Task: estimate the r²SCAN result for CdHgSe$_2$ (No. 8) (+0.75% biaxial strain in the (001) plane).
Answer: wavenumber of the lowest-lying optical phonon at the Brillouin zone centre (negative if imaginary) 19.88 1/cm